Simulation summary

With r²SCAN+rVV10, we obtain for KBaGaTe$_3$ (Cmcm) a mean Bader effective charge Q$_B$ of K of 0.81 e, a mean Bader effective charge Q$_B$ of Ba of 1.41 e, a mean Bader effective charge Q$_B$ of Ga of 0.61 e and a mean Bader effective charge Q$_B$ of Te of -0.94 e.
Calculations on SrNi3Sn2 (P63/mmc) with DFT (r2SCAN) yield a mean Bader effective charge Q$_B$ of Sr of 1.37 e, a mean Bader effective charge Q$_B$ of Ni of -0.33 e and a mean Bader effective charge Q$_B$ of Sn of -0.18 e.
Calculations on Mg$_4$Au$_5$In (P4/mmm) with DFT (r2SCAN) yield a mean Bader effective charge Q$_B$ of Mg of 1.63 e, a mean Bader effective charge Q$_B$ of Au of -1.42 e and a mean Bader effective charge Q$_B$ of In of 0.60 e.
With r²SCAN+rVV10, we obtain for Nb$_3$SBrCl$_6$ (P3m1) a mean Bader effective charge Q$_B$ of Nb of 1.66 e, a mean Bader effective charge Q$_B$ of S of -0.84 e, a mean Bader effective charge Q$_B$ of Br of -0.57 e and a mean Bader effective charge Q$_B$ of Cl of -0.60 e.